Simulation summary

monoclinic K2HfBr4Cl2 (C2/m) by r2SCAN+rVV10 => m_e*[010] 0.98 m_0, m_e* along c 1.5 m_0
BaCuAlP2 (Cmme) by r²SCAN => electron DOS effective mass 0.32 m_0, effective density of states in the conduction band at 300 K 4.6e+18 cm⁻³, E_CB2 − E_CB1 0.12 eV, hole effective mass m_h* 0.56 m_0, density-of-states mass m_d* for holes 0.63 m_0, valence band effective density of states N_v at 300 K 1.2e+19 cm⁻³
rhombohedral ScAuTe2 (R-3m), fixed ScInTe2 cell by HSE => theoretical band gap 0.00 eV
BaF2(111) deposited on ScAl3N4(010) [wurtzite (11-20)] by r2SCAN+rVV10 with HSE06 band edges => barrier height for holes going from BaF2 to ScAl3N4 -4.39 eV, barrier height for electrons going from ScAl3N4 to BaF2 -0.596 eV